Computed values

We ran DFT-r2SCAN on CaBi3O(PO4)3 (P21/m) and found that its O 2p orbital occupancy per atom is 5.1 and its band center ε_2p − E_VBM of occupied O states is -3.64 eV.
When LaInO3 (#194) is calculated with GW (G0W0 from r2SCAN), the computed electronic band gap is 4.0 eV.
We ran r2SCAN+rVV10 on amorphous Ga74Sn26 oxide (remark: a learned potential made the glass) and found that its κ_min (Cahill-Pohl, 300 K) is 1.0 W/m·K, its κ_min (Cahill-Pohl, high-T limit) is 1.2 W/m·K, its longitudinal sound velocity is 5.42 km s⁻¹ and its S-wave velocity is 2.87 km s⁻¹.
When Sc6TeO12 (#148) (at 600 kelvin) is calculated with DFT-r2SCAN, the cutoff frequency for 50% of the phonon heat transport in 100 nm grains is 92 cm⁻¹ and the cutoff frequency for 90% of the phonon heat transport in 100 nm grains is 331 cm⁻¹.
We ran r2SCAN+rVV10 on Y4NCl6 (#55) and found that its saturation magnetization is 0.019 T and its spin polarization P at the Fermi energy is 8 %.
When LaSc2Ag2In2 (#166) is calculated with DFT-r2SCAN, the elastic constant C11 is 140 GPa, the elastic constant C12 is 42.8 GPa, the elastic constant C13 is 27.9 GPa, the elastic constant C33 is 94.8 GPa, the elastic constant C44 is 25.2 GPa and the elastic constant C14 is 16.7 GPa.
When Cu2Pd3Te4 (R-3m) is calculated with r2SCAN+rVV10, the ΔE_f is -0.2 eV per atom.
We ran r2SCAN+rVV10 with HSE06 band edges on Sb_Ge in La3CuGeSe7 (#173) and found that its ZPL energy for hole capture by the 0 charge state is 1.11 eV, its structural relaxation energy after a defect of charge 0 captures a hole is 0.29 eV, its ⟨ħω⟩ (h⁺ capture, initial q = 0) is 19 meV, its lower bound on the Huang–Rhys factor S for hole capture in charge state 0 is 15.2, its classical energy barrier for hole capture by multiphonon emission at charge 0 is 0.57 eV and its vertical emission energy for radiative hole capture by the 0 state is 0.82 eV.
We ran DFT-r2SCAN on BaPdPtZn (R3m) and found that its Zn 3d orbital occupancy per atom is 10 and its E_F-referenced center of mass of the occupied Zn 3d partial DOS is -7.14 eV.
When ordered In0.2Al0.8P (#160) is calculated with BLYP+D3(BJ), the electron effective mass m* is 0.36 mₑ.
When hexagonal VB2(10-12)/chalcopyrite CuInTe2(110) is calculated with r2SCAN+rVV10, the shortest interatomic distance across the interface is 2.05 angstrom and the interfacial dipole shift is -0.46 eV.
When NiSbBO5 (#15) is calculated with r2SCAN+U, the Ni 3d orbital occupancy per atom is 8.2, the band center ε_3d − E_VBM of occupied Ni states is -2.79 eV, the Sb 5s orbital occupancy per atom is 0.7, the band center ε_5s − E_VBM of occupied Sb states is -8.92 eV, the Sb 5p orbital occupancy per atom is 1.1 and the band center ε_5p − E_VBM of occupied Sb states is -5.62 eV.
When interstitial K in K2Ag4S3 (C2/m) (in the growth that favours it most) is calculated with r2SCAN with HSE06 band edges, the defect formation energy E^f for a mid-gap Fermi level is 1.52 eV.
We ran HSE06 with spin–orbit coupling on hole carriers in FeRuP4 (#10) and found that its Seebeck coefficient S at T = 600 K and doping concentration 1e+18 cm⁻³ is 609 uV/K, its Seebeck coefficient S at T = 600 K and doping concentration 1e+19 cm⁻³ is 412 uV/K, its Seebeck coefficient S at T = 600 K and doping concentration 1e+20 cm⁻³ is 230 uV/K and its Seebeck coefficient S at T = 600 K and doping concentration 1e+21 cm⁻³ is 105 uV/K.
We ran HSE06+D3(BJ) on Sb2O3 (#14) ((010) plane strained biaxially by -2.4%) and found that its min. optical phonon freq. at Γ (imag. as negative) is 19.96 cm⁻¹.
When n-type carriers in GeAs2Te4 (#166) is calculated with r2SCAN with spin–orbit coupling (remark: The undoped crystal's own electrons and holes change the coefficient by 10 μV/K or more up to 10¹⁸ per cm³ at 300 K, up to 10¹⁹ at 600 K and up to 10²⁰ at 900 K, and the second set's often at heavier doping and lower temperature too. Those values hang on the gap, and on giving electrons and holes the same relaxation time. r2SCAN usually makes a gap too narrow. HSE06 gives these bands a gap of 0.31 eV), the Seebeck coefficient S at T = 900 K and doping concentration 1e+20 cm⁻³ is -187 uV/K and the Seebeck coefficient S at T = 900 K and doping concentration 1e+21 cm⁻³ is -141 uV/K.
We ran DFT-r2SCAN on the (01-18) surface plane of MnNi4Ga3 (#166) (MnNi4Ga3-terminated, with MnNi4Ga3 beneath) and found that its local moment on the nickel atoms nearest the surface is 0.33 Bohr magnetons and its local moment on the manganese atoms nearest the surface is 4.07 Bohr magnetons.
We ran r2SCAN+rVV10 with HSE06 band edges on the PbO/phosphorene vdW heterojunction and found that its conduction band offset ΔE_c (positive if lower in phosphorene) is 1.81 eV.
We ran r2SCAN+rVV10 on BaLaAuTeS2 (#63) and found that its electron effective mass along [100] is 0.52 mₑ, its c-axis electron effective mass is 1.1 mₑ and its m_e* along b is 1.6 mₑ.
We ran r2SCAN+rVV10 shifted to the HSE06 gap on TbDyCl3 (#12) and found that its refractive index at 589 nm for light polarized at 8° to a is 1.95, its principal refractive index at 589 nm (axis nearly normal to the ab plane) is 2.64 and its refractive index n_b at 589 nm is 3.90.
We ran r2SCAN+rVV10 on Tl2GeIBr3 (I4mm) and found that its computed direct band gap with SOC is 1.04 eV.
When gold-197 Mössbauer spectra of Ba4Au (#221) is calculated with DFT-r2SCAN, the quadrupole splitting (QS) at the Au site is 0.00 mm/s.
When Ba8Bi5F (#82) is calculated with DFT-HSE06, the computed electronic band gap is 0.9 eV.
When MnCu2Au2 (#12) is calculated with DFT-r2SCAN, the elastic constant C46 is 1.0 GPa.